DFT results

PBEsol+DMFT gives orthorhombic NiSc<sub>2</sub>As (space group #38) an electronic heat capacity coefficient γ of 5.360 mJ/(mol K²).
PBEsol+DMFT gives a (110)-cut slab of MnW<sub>2</sub>Ti (thickness ≈ 9 Å) an electronic heat capacity coefficient γ of 23.256 mJ/(mol K²).
PBEsol+DMFT predicts that Sr2Co6Al3Ga (space group P-6m2) has an electronic heat capacity coefficient γ of 145.2 mJ/(mol K²).
PBEsol+DMFT predicts that NaLiBa2Nb4O12 (space group I4/mmm) (at 3 GPa) has an electronic heat capacity coefficient γ of 12.02 mJ/(mol K²).
PBEsol+DMFT gives monoclinic Ti<sub>6</sub>Sb<sub>2</sub>O (space group #12) an electronic heat capacity coefficient γ of 28.530 mJ/(mol K²).
PBEsol+DMFT gives tetragonal Al<sub>5</sub>Pt<sub>4</sub>Rh (space group #123) (same cell size and shape as RhNi<sub>4</sub>Al<sub>5</sub>) an electronic heat capacity coefficient γ of 8.78 mJ/(mol K²).
PBEsol+DMFT predicts that tetragonal PtCoSi<sub>4</sub> (space group #123) has an electronic heat capacity coefficient γ of 3.066 mJ/(mol K²).
PBEsol+DMFT gives Y2Mo2O7 (space group Fd-3m) (-0.8% uniaxial strain along [001]) an electronic heat capacity coefficient γ of 138.1 mJ/(mol K²).